{"compound": "orthorhombic Ca₂TaWN₅", "space_group": "Cmc2₁", "method": "r²SCAN", "cohesive energy per atom with spin-orbit coupling (SOC) [eV per atom]": 5.95}
{"compound": "CuPt-ordered GaAlAs2", "space_group": "R3m", "system": "interstitial H", "method": "r2SCAN with HSE06 band edges", "charge-state transition level (+/−) referenced to the VBM [eV]": 0.82, "charge-state transition level (+/−) under the CBM [eV]": 0.90}
{"compound": "monoclinic LiZn₂F₅", "space_group": "C2/c", "system": "temperature: 900, bands: hse06, carriers: electrons, doping: 19", "method": "phonons at Γ and the response to a field (r2SCAN)", "ε_static as supplied to AMSET": 8.2, "effective polar optical phonon energy [meV]": 53}
{"compound": "orthorhombic BaSb₂Se₄", "space_group": "Cmcm", "method": "HSE", "theoretical VBM–CBM gap [eV]": 0.41}
{"compound": "rhombohedral Pt₃Pd₅", "space_group": "R3̄m", "system": "at the lattice parameters of Pt₃Ag₅", "method": "DFT-LDA", "remark": "doubtful", "electronic density of states near the Fermi level (within about 0.2 eV) [states/eV per atom]": 2.279}
{"compound": "trigonal Pt₂Ga₃", "space_group": "P3̄m1", "method": "r²SCAN", "Pt 5d electron count per atom (filled states)": 9.0, "normalized first moment of the occupied Pt 5d projected density of states about EF [eV]": -4.09, "Ga 4s electron count per atom (filled states)": 1.1, "normalized first moment of the occupied Ga 4s projected density of states about EF [eV]": -7.33, "Ga 4p electron count per atom (filled states)": 2.1, "normalized first moment of the occupied Ga 4p projected density of states about EF [eV]": -4.47}
{"compound": "cubic PtPd₆Cu", "space_group": "Fm3̄m", "method": "SevenNet-l3i5 (machine-learned potential)", "min. optical phonon freq. at Γ (imag. as negative) [cm⁻¹]": 74.08}
{"compound": "monoclinic Ag₂Al₂TeS₃", "space_group": "C2", "method": "r²SCAN", "minimum Al–S interatomic distance [angstrom]": 2.27, "minimum Ag–S interatomic distance [angstrom]": 2.56, "minimum Al–Te interatomic distance [angstrom]": 2.59}
{"compound": "monoclinic IrWSe₄", "space_group": "Cm", "system": "193Ir Mössbauer resonance", "method": "r2SCAN+rVV10", "isomeric shift of iridium referred to Ir metal [mm/s]": -0.61}
{"compound": "tetragonal Mg₂VRh₅B₂", "space_group": "P4/mbm", "system": "substitutional iron impurity at the vanadium site (Fe(V)), 1/4 substitution", "method": "r2SCAN+rVV10", "substitutional energy [eV]": 0.26}
{"compound": "monoclinic RhSbTe", "space_group": "P2₁/c", "method": "r²SCAN", "ρλ product along the least favorable axis [×10⁻¹⁶ Ω m²]": 121}
{"compound": "triclinic ZnInGaTeSe₃", "space_group": "P1", "system": "(001)-oriented surface, top layer half a layer of Te, then Ga, from the bulk band edges", "method": "r2SCAN+rVV10", "conduction band minimum below the vacuum level [eV]": 4.33}
{"compound": "GaAl3N4", "space_group": "Pmn21", "system": "Al 2p core level, reference: aluminium, in space group 225", "method": "r²SCAN", "binding energy relative to the valence band maximum [eV]": 71.37, "ΔBE [eV]": -1.33, "initial-state BE shift [eV]": -3.15, "screening correction to the initial-state core-level shift [eV]": 1.82}
{"compound": "trigonal Ti₈Al₂C₃N₃", "space_group": "P3̄m1", "method": "r²SCAN", "Drude plasma energy ħΩ_p [eV]": 2.17, "root-mean-square Fermi velocity [×10⁵ m/s]": 2.26, "ρλ [×10⁻¹⁶ Ω m²]": 26.8, "smallest intraband plasma frequency [eV]": 1.68, "largest intraband plasma frequency [eV]": 2.38, "resistivity scaling figure of merit ρλ for the best axis [×10⁻¹⁶ Ω m²]": 23.0}
{"compound": "monoclinic C₈H₆AgNO₂", "space_group": "P2₁/c", "method": "r2SCAN+SOC", "valence-band spin splitting [meV]": 0.00, "valence-band spin-splitting strength αv [eV Å]": 0.00, "spin-orbit-induced spin splitting in the conduction band [meV]": 0.00, "conduction-band spin-splitting coefficient α [eV Å]": 0.00}
{"compound": "orthorhombic ZrSnO₄", "space_group": "Cmmm", "system": "pressurized to 2 GPa", "method": "QSGW", "theoretical smallest valence-to-conduction band gap at the same k-point [eV]": 5.239}
{"compound": "tetragonal MgTaPt₂", "space_group": "P4/mmm", "method": "r²SCAN", "atomic volume [Å³/atom]": 15.8}
{"compound": "tetragonal Hf₂MnNi₉", "space_group": "P4/mmm", "method": "r²SCAN", "electric field gradient Vzz at Hf [×10²¹ V/m²]": 0.51, "asymmetry parameter of the electric field gradient at Hf": 0.00, "magnitude of CQ(Hf) [MHz]": 41.5, "maximum hafnium nuclear quadrupole resonance (NQR) frequency [MHz]": 8.90, "electric field gradient Vzz at Mn [×10²¹ V/m²]": -0.31, "asymmetry parameter of the electric field gradient at Mn": 0.00}
{"compound": "Li2TiS3", "space_group": "C2/m", "method": "r²SCAN", "K/G": 1.46, "vl [km/s]": 6.23, "shear wave velocity [km/s]": 3.73, "average elastic wave velocity vm [km/s]": 4.13, "θD [K]": 484, "minimum lattice thermal conductivity [W/(m K)]": 1.2}
{"compound": "orthorhombic MnAl₆", "space_group": "Cmcm", "system": "(001)-oriented surface, top layer half a layer of Al, then Al", "method": "r²SCAN", "direction-averaged surface stress (tensile positive) [N/m]": 0.8}
{"compound": "hexagonal Zr₃NiRhPtAl₃", "space_group": "P6̄", "method": "r²SCAN", "atomic volume [Å³/atom]": 16.9}
{"compound": "triclinic AgAu₅In₄Sb₄", "space_group": "P1̄", "system": "+0.5% (100) biaxial strain", "method": "r²SCAN", "electronic density of states near the Fermi level (within about 0.4 eV) [states/eV per atom]": 0.369, "energy difference ΔE with respect to the unstrained lattice [meV atom⁻¹]": 0.343, "mean biaxial stress (tension positive) [GPa]": 0.447}
{"compound": "PbₓZn₁₋ₓSe (x = 0.867)", "space_group": "Fm3̄m", "system": "random solid solution", "method": "HSE", "theoretical band gap with SOC [eV]": 0.75}
{"compound": "rhombohedral AlSiSe", "space_group": "R3̄m", "method": "r2SCAN+rVV10", "convex hull distance ΔE_hull [meV atom⁻¹]": 0.0, "cohesive energy Ec [eV per atom]": 4.33, "density [g/cm^3]": 3.17}
{"compound": "SrAuGa4", "space_group": "Cmcm", "method": "r²SCAN", "ρλ product along the least favorable axis [×10⁻¹⁶ Ω m²]": 23.4}
{"compound": "tetragonal MgAg₉Zn₂", "space_group": "P4/mmm", "method": "r²SCAN", "ρλ product along the least favorable axis [×10⁻¹⁶ Ω m²]": 9.95}
{"compound": "rhombohedral Mn₂Co₄GaGe", "space_group": "R3̄m", "method": "r²SCAN", "interband contribution to ε2 at 0.5 eV": 58, "interband contribution to ε2 at 0.75 eV": 22, "interband contribution to ε2 at 1 eV": 15, "interband contribution to ε2 at 1.25 eV": 13, "interband contribution to ε2 at 1.5 eV": 13, "interband contribution to ε2 at 2 eV": 14}
{"compound": "hexagonal FeZn₁₅", "space_group": "P6̄m2", "method": "r²SCAN", "electric field gradient Vzz at Fe [×10²¹ V/m²]": -1.36, "asymmetry parameter of the electric field gradient at Fe": 0.00}
{"compound": "monoclinic Ti₂Mn₃Te₄", "space_group": "Cm", "method": "PBEsol+DMFT", "largest long-lived d-shell local moment in the paramagnetic state [μ_B]": 2.981, "largest instantaneous d-shell magnetic moment [μ_B]": 3.279}
{"compound": "W5Si3", "space_group": "I4/mcm", "method": "r²SCAN", "E_f [eV per atom]": 0.00, "measured": "formation enthalpy = -170 kJ/mol"}
{"compound": "trigonal BaSb₂O₆", "space_group": "P3̄1m", "method": "HSE", "theoretical VBM–CBM gap [eV]": 4.88}
{"compound": "rhombohedral SrMgAsI", "space_group": "R3̄m", "method": "HSE06+D3(BJ)", "theoretical smallest valence-to-conduction band gap at the same k-point [eV]": 2.990, "harmonic mean of the directional hole effective masses [m_e]": 0.505}